First-principles data

| crystal | symmetry | theory | result |
|---|---|---|---|
| ScGa2AlN4 (scandium gallium aluminum nitride) | #156 | r2SCAN meta-GGA | cell volume 95.35 Å³; number of formula units Z 1; volume per atom 11.92 Å³ |
| Al4NP2As | #8 | GFN1-xTB (tight binding) | cell volume 303.6 Å³; number of formula units Z 2 |